At the DFT (r2SCAN) level, Ba2ZrRuO6 (Fm-3m) shows a unit-cell volume of 550.4 Å³ and a number of atoms in the cell of 40.

According to rMS-RPBEl, Sr2AlO4 (I4/mmm) has a cell volume V (14 atoms) of 187.0 Å³.

According to PET-MAD-S 1.6 (machine-learned potential), Cu2ZnGeSe4 (I-4) has a unit-cell volume of 349.5 Å³ and a number of atoms in the cell of 16.

According to DFT (PBEsol), MnFeB2 (Pmmn) has a cell volume (8 atoms) of 63.04 Å³.

According to DFT (r2SCAN), Be3AlPBi2 (P-6m2) has a volume of the conventional unit cell of 140.2 Å³, a number of atoms in the cell of 7 and a volume per atom of 20.02 Å³.

At the r2SCAN+rVV10 level, K4Nd3TbSe8 (R-3m) shows a cell volume V (hexagonal axes, 48 atoms) of 1441 Å³ and a volume per atom of 30.02 Å³.

At the revPBE level, perovskite MgCNi3 shows a volume of the conventional unit cell (Z = 1) of 56.72 Å³.

According to DFT (PBEsol), PtAu3 (R-3m) has a unit-cell volume (hexagonal axes) of 197.4 Å³ and a number of atoms in the cell of 12.

According to PET-OMAD-S (machine-learned potential), rock-salt CsCl (Fm-3m) has a unit cell volume (8 atoms) of 326.9 Å³.

According to r2SCAN+U+rVV10, CoInTeO5 (P21/m) has a unit cell volume of 434.9 Å³, a number of atoms in the cell of 32 and a volume per atom of 13.59 Å³.

At the r2SCAN+rVV10 level, Ca4Bi2O9 (P-3c1) shows a conventional cell volume (Z = 2) of 428.7 Å³.

At the DFT (PBEsol) level, AgNi3PdSn (R3m) shows a cell volume V (hexagonal axes) of 250.9 Å³, a number of atoms in the cell of 18 and a volume per atom of 13.94 Å³.